First-principles data

tetragonal Se4Sr5Te in I4/m, tetragonal by DFT (PBEsol) → cell volume V 620.2 Å³, number of formula units Z 2
rhombohedral indium sesquitelluride (In2Te3) in R-3c, rhombohedral by r2SCAN+rVV10 → cell volume V (hexagonal axes, Z = 6) 966.6 Å³, volume per atom 32.22 Å³
MnPt6Au in P4/mmm by r2SCAN meta-GGA → cell volume V (8 atoms) 123.0 Å³
In5NP3As in R3m by MACE-MPA-0 (machine-learned potential) → cell volume V (hexagonal axes) 747.2 Å³, number of formula units Z 3
FeF3 in P6322 by r2SCAN+U → cell volume V 94.24 Å³, number of formula units Z 2
orthorhombic AuBaLaS3 in Pnma, orthorhombic by r2SCAN meta-GGA → cell volume V 700.3 Å³, number of atoms in the cell 24, volume per atom 29.18 Å³
tetragonal NbW4 in I4/m, tetragonal by DFT (PBEsol) → cell volume V 159.9 Å³, number of atoms in the cell 10
rhombohedral CaSi2Te6Y in R3, rhombohedral by r2SCAN+rVV10 → cell volume V (hexagonal axes) 974.7 Å³, number of formula units Z 3
rhombohedral Br6CdK2Sn in R3, rhombohedral by vdW-DF3-opt1 → cell volume V (hexagonal axes) 994.3 Å³, number of atoms in the cell 30
rhombohedral N3Sc4 in R-3m, rhombohedral by r2SCAN meta-GGA → cell volume V (hexagonal axes, 21 atoms) 280.8 Å³, volume per atom 13.37 Å³
monoclinic ordered Y2Si0.5Ge0.5Te in P2/m, monoclinic by DFT (PBEsol) → cell volume V 210.5 Å³, number of atoms in the cell 8
cubic Cu6MnO8 in Fm-3m, cubic by r2SCAN+U → cell volume V 741.0 Å³, number of atoms in the cell 60
tetragonal Cu3Rh2 in I4/mmm, tetragonal by DFT (PBEsol) → cell volume V (Z = 2) 123.5 Å³
SrCaBN2Cl in Pnma by r2SCAN meta-GGA → cell volume V 439.4 Å³, number of formula units Z 4
tetragonal BaPtSr in P4/nmm, tetragonal by SOGGA → cell volume V (6 atoms) 194.7 Å³, volume per atom 32.46 Å³
Ni6GeAs in P4/mmm by DFT (PBEsol) → cell volume V 88.04 Å³, number of atoms in the cell 8
Re4S4Te3Se in R3m by HSE06 hybrid DFT → cell volume V (hexagonal axes) 743.7 Å³, number of atoms in the cell 36
cubic AsLa4 in Pm-3m, cubic by WC → cell volume V (Z = 1) 191.1 Å³
cubic Er2O7V2 in Fd-3m, cubic by r2SCAN meta-GGA → cell volume V (88 atoms) 978.6 Å³
CaLaLiS3 in C2/m by r2SCAN meta-GGA → cell volume V (24 atoms) 563.2 Å³
monoclinic MoTa4 in C2/m, monoclinic by r2SCAN meta-GGA → cell volume V 175.0 Å³, number of atoms in the cell 10
rhombohedral Au2GaRuSc4 in R-3m, rhombohedral by SG4 → cell volume V (hexagonal axes, 24 atoms) 433.6 Å³
cubic magnesium orthogermanate (Mg2GeO4) in Fd-3m, cubic by HSE06 hybrid DFT → cell volume V 561.1 Å³, number of atoms in the cell 56, volume per atom 10.02 Å³
La3Au4Si4 in Immm by r2SCAN+rVV10 → cell volume V (Z = 2) 469.9 Å³
tetragonal carbon bisulfide (CS2) in P4_2/mnm, tetragonal by rVV10 → cell volume V (Z = 2) 154.7 Å³, volume per atom 25.79 Å³
Y4N3 in R-3m by DFT (PBEsol) → cell volume V (hexagonal axes, 21 atoms) 354.7 Å³
Cu2Cd3O5 in P21/c by r2SCAN+U → cell volume V (Z = 4) 477.2 Å³
rhombohedral scandium(III) oxide (Sc2O3) in R-3c, rhombohedral by rigid-ion Morse (force field) → cell volume V (hexagonal axes, 30 atoms) 352.4 Å³, volume per atom 11.75 Å³
trigonal ordered Ga0.5Al1.5BP3 in P3m1, trigonal by PET-OMAD-S (machine-learned potential) → cell volume V 207.2 Å³, number of atoms in the cell 12, volume per atom 17.27 Å³
Hg6PAs in P-6m2 by PET-OMAD-S (machine-learned potential) → cell volume V 184.9 Å³, number of formula units Z 1
La3AgSiSe7 in P63 by r2SCAN+rVV10 → cell volume V (24 atoms) 617.0 Å³
cubic C3Nb3Sc in Pm-3m, cubic by r2SCAN meta-GGA → cell volume V 89.81 Å³, number of atoms in the cell 7